According to revPBE, chalcopyrite CuAlTe2 has a volume of the unit cell of 460.5 Å³ and a number of formula units Z of 4.
According to PET-OMat-S (machine-learned potential), Hf2ZrNbO8 (space group No. 25) has a volume of the conventional unit cell (Z = 1) of 134.6 Å³.